L12 Pt3Sn (space group Pm-3m), under 4 GPa pressure
functional: GGA-PBEsol
average distance an electron travels between collisions at 300 K: 6.832 nm

fluorite-type PtGa2 (space group Fm-3m), under 6 GPa pressure
functional: GGA-PBEsol
average distance an electron travels between collisions at 300 K: 7.811 nm

rock-salt ScS
functional: GGA-PBEsol
average distance an electron travels between collisions at 300 K: 3.144 nm

L12 ScAl3 (space group Pm-3m)
functional: r²SCAN
average distance an electron travels between collisions at 300 K: 22.73 nm

rock-salt LaTe
functional: GGA-PBEsol
average distance an electron travels between collisions at 300 K: 5.993 nm

cubic Pt-Cu compound Pt7Cu (space group Fm-3m)
functional: GGA-PBEsol
average distance an electron travels between collisions at 300 K: 7.339 nm

hcp Zn (space group P6_3/mmc)
functional: GGA-PBEsol
average distance an electron travels between collisions at 300 K: 18.57 nm

NaTl-type NaIn
functional: GGA-PBEsol
average distance an electron travels between collisions at 300 K: 11.89 nm